ilmenite-type MgGeO3 in R-3 by r2SCAN → effective electron mass mn* in the direction of lowest mass 0.35 mₑ, maximum directional electron effective mass 0.40 mₑ, energy separation to the next conduction band at the CBM 3.02 eV, closest approach in energy of the next band to the lowest conduction band in the vicinity of the CBM 2.90 eV, absolute CBM offset between spin channels 0.00 eV, effective hole mass mh* along the direction of smallest mass 2.96 mₑ